{"compound": "Ba1 Ge1 Mg3 N4", "space_group": "P-1", "method": "an estimate of Ce³⁺'s light (r2SCAN+U ΔSCF and a learned potential's force constants)", "estimated Ce³⁺ Stokes shift [eV]": 0.14, "estimated FWHM of each of the two Ce³⁺ emission bands at 300 K [meV]": 154}
{"compound": "Mo1 Nb1 Se4", "space_group": "R3m", "system": "under 4 GPa", "method": "BEEF-vdW", "electronic DOS in a window of about ±0.4 eV centered on the Fermi energy [states/eV per atom]": 0.382}